{"formula": "ZnPd₃Mg₄", "sg": "P4/mmm", "xc": "r2SCAN meta-GGA", "nearest neighbours (Mg–Pd) [Å]": 2.72, "nearest neighbours (Mg–Zn) [Å]": 2.82}
{"formula": "ZrMgSc", "sg": "P4/nmm", "xc": "r2SCAN meta-GGA", "nearest neighbours (Mg–Mg) [Å]": 3.11, "nearest neighbours (Sc–Zr) [Å]": 3.14}
{"formula": "PdCoMgO₄", "sg": "Imma", "xc": "r2SCAN+U", "nearest neighbours (Mg–O) [Å]": 1.96, "nearest neighbours (Pd–O) [Å]": 2.01, "nearest neighbours (Co–O) [Å]": 2.04}
{"formula": "W₃Eu₂O₁₂", "sg": "C2/c", "xc": "r2SCAN meta-GGA", "nearest neighbours (W–O) [Å]": 1.75, "nearest neighbours (Eu–O) [Å]": 2.36}
{"formula": "BiIn2IrO8", "sg": "Cmmm", "xc": "r2SCAN meta-GGA", "nearest neighbours (Ir–O) [Å]": 1.92, "nearest neighbours (Bi–O) [Å]": 2.07, "nearest neighbours (In–O) [Å]": 2.12}
{"formula": "Pd₂FrF₅", "sg": "Imma", "xc": "r2SCAN meta-GGA", "nearest neighbours (Pd–F) [Å]": 1.97, "nearest neighbours (Fr–F) [Å]": 3.08}
{"formula": "ThCu₂Ba₂Te₅", "sg": "C2/m", "xc": "r2SCAN+rVV10", "nearest neighbours (Cu–Te) [Å]": 2.61, "nearest neighbours (Th–Te) [Å]": 3.10, "nearest neighbours (Ba–Te) [Å]": 3.39}
{"formula": "Pu₃SrTl₂O₁₂", "sg": "C2/m", "xc": "r2SCAN meta-GGA", "nearest neighbours (Pu–O) [Å]": 1.80, "nearest neighbours (Tl–O) [Å]": 2.68, "nearest neighbours (Sr–O) [Å]": 2.80}
{"formula": "Ba₇GaB₆O₁₈", "sg": "R3̄", "xc": "r2SCAN meta-GGA", "nearest neighbours (B–O) [Å]": 1.37, "nearest neighbours (Ga–O) [Å]": 2.01, "nearest neighbours (Ba–O) [Å]": 2.63}
{"formula": "PuPaRb₂Se₄", "sg": "P2/m", "xc": "r2SCAN+rVV10", "nearest neighbours (Pa–Se) [Å]": 2.90, "nearest neighbours (Pu–Se) [Å]": 2.98, "nearest neighbours (Rb–Se) [Å]": 3.39}
{"formula": "Sc4GeTeSe2", "sg": "P2/m", "xc": "r2SCAN meta-GGA", "nearest neighbours (Sc–Ge) [Å]": 2.69, "nearest neighbours (Sc–Se) [Å]": 2.69, "nearest neighbours (Sc–Te) [Å]": 2.88}
{"formula": "SnHgK₂Se₄", "sg": "I4̄2m", "xc": "r2SCAN+rVV10", "nearest neighbours (Sn–Se) [Å]": 2.55, "nearest neighbours (Hg–Se) [Å]": 2.72, "nearest neighbours (K–Se) [Å]": 3.37}
{"formula": "ScSrAsO", "sg": "Pmc2₁", "xc": "r2SCAN meta-GGA", "nearest neighbours (Sc–O) [Å]": 2.00, "nearest neighbours (Sr–O) [Å]": 2.56, "nearest neighbours (Sc–As) [Å]": 2.62}
{"formula": "Au₆Pd₅Cr", "sg": "Immm", "xc": "r2SCAN meta-GGA", "nearest neighbours (Pd–Au) [Å]": 2.80, "nearest neighbours (Cr–Pd) [Å]": 2.82}
{"formula": "Ca3Pd5Ga6", "sg": "Pmmn", "xc": "r2SCAN meta-GGA", "nearest neighbours (Pd–Ga) [Å]": 2.55, "nearest neighbours (Ca–Pd) [Å]": 2.97, "nearest neighbours (Ca–Ga) [Å]": 2.99}
{"formula": "EuSb₂O₄Cl", "sg": "P4/mmm", "xc": "r2SCAN meta-GGA", "nearest neighbours (Sb–O) [Å]": 2.16, "nearest neighbours (Eu–O) [Å]": 2.39, "nearest neighbours (Sb–Cl) [Å]": 3.32}
{"formula": "Sn₂Ag₂Mg₂La", "sg": "R3̄m", "xc": "r2SCAN meta-GGA", "nearest neighbours (Mg–Ag) [Å]": 2.81, "nearest neighbours (Ag–Sn) [Å]": 2.84, "nearest neighbours (La–Sn) [Å]": 3.31}
{"formula": "GaInSr", "sg": "C2/m", "xc": "r2SCAN meta-GGA", "nearest neighbours (Ga–Ga) [Å]": 2.65, "nearest neighbours (In–Ga) [Å]": 2.86, "nearest neighbours (Sr–Ga) [Å]": 3.30}
{"formula": "C₁₂H₁₂Br₄N₂O₄", "sg": "C2/c", "xc": "r2SCAN+rVV10", "nearest neighbours (C–H) [Å]": 1.09, "nearest neighbours (C–O) [Å]": 1.22, "nearest neighbours (C–C) [Å]": 1.33, "nearest neighbours (C–N) [Å]": 1.35, "nearest neighbours (C–Br) [Å]": 1.89}
{"formula": "In₄Ag₂Y₅", "sg": "Pbam", "xc": "r2SCAN meta-GGA", "nearest neighbours (Ag–In) [Å]": 2.95, "nearest neighbours (Y–Ag) [Å]": 2.97, "nearest neighbours (Y–In) [Å]": 3.26}
{"formula": "Rh₂TaY", "sg": "P4/mmm", "xc": "r2SCAN meta-GGA", "nearest neighbours (Ta–Rh) [Å]": 2.68, "nearest neighbours (Y–Rh) [Å]": 3.11}
{"formula": "C12H10MnN4O10", "sg": "C2/c", "xc": "r2SCAN+rVV10", "nearest neighbours (O–H) [Å]": 1.02, "nearest neighbours (C–H) [Å]": 1.08, "nearest neighbours (C–O) [Å]": 1.25, "nearest neighbours (C–N) [Å]": 1.33, "nearest neighbours (Mn–O) [Å]": 2.13}
{"formula": "CaLuO₄B", "sg": "Pnma", "xc": "r2SCAN meta-GGA", "nearest neighbours (B–O) [Å]": 1.38, "nearest neighbours (Lu–O) [Å]": 2.16, "nearest neighbours (Ca–O) [Å]": 2.23}
{"formula": "Ag₂Ba₂F₇", "sg": "C2/m", "xc": "r2SCAN meta-GGA", "nearest neighbours (Ag–F) [Å]": 2.20, "nearest neighbours (Ba–F) [Å]": 2.52}
{"formula": "PdNiSrO₄", "sg": "Imma", "xc": "r2SCAN+U", "nearest neighbours (Pd–O) [Å]": 2.03, "nearest neighbours (Ni–O) [Å]": 2.09, "nearest neighbours (Sr–O) [Å]": 2.28}
{"formula": "TiU₃K₄O₁₂", "sg": "I4/mmm", "xc": "r2SCAN+U", "nearest neighbours (Ti–O) [Å]": 2.01, "nearest neighbours (U–O) [Å]": 2.06, "nearest neighbours (K–O) [Å]": 2.97}
{"formula": "AsOCl", "sg": "C2", "xc": "r2SCAN+rVV10", "nearest neighbours (As–O) [Å]": 1.78, "nearest neighbours (As–Cl) [Å]": 2.24}
{"formula": "AlVHf", "sg": "Amm2", "xc": "r2SCAN meta-GGA", "nearest neighbours (V–V) [Å]": 2.40, "nearest neighbours (V–Al) [Å]": 2.57, "nearest neighbours (Hf–V) [Å]": 3.01, "nearest neighbours (Hf–Al) [Å]": 3.03}
{"formula": "Mn₃GeCl₈", "sg": "R3̄m", "xc": "r2SCAN+U+rVV10", "nearest neighbours (Mn–Cl) [Å]": 2.55, "nearest neighbours (Ge–Cl) [Å]": 2.65}
{"formula": "PtSr₂I", "sg": "P2₁/m", "xc": "r2SCAN+rVV10", "nearest neighbours (Pt–Pt) [Å]": 2.94, "nearest neighbours (Sr–Pt) [Å]": 3.04, "nearest neighbours (Sr–I) [Å]": 3.47}
{"formula": "NaCaScBr6", "sg": "P-31c", "xc": "r2SCAN+rVV10", "nearest neighbours (Sc–Br) [Å]": 2.65, "nearest neighbours (Ca–Br) [Å]": 2.87, "nearest neighbours (Na–Br) [Å]": 2.96}
{"formula": "InKCs₂H₆", "sg": "Fm3̄m", "xc": "r2SCAN meta-GGA", "nearest neighbours (In–H) [Å]": 1.96, "nearest neighbours (K–H) [Å]": 2.62, "nearest neighbours (Cs–H) [Å]": 3.26}